Formula & Space group & Functional & Excess of the least direct gap over the band gap by HSE06 with spin-orbit coupling [eV] & Narrowing of HSE06's band gap by spin-orbit coupling [eV] \\
\hline
LaBe$_2$B$_3$O$_8$ & Cc & HSE06 with spin-orbit coupling & 0.01 & -0.01 \\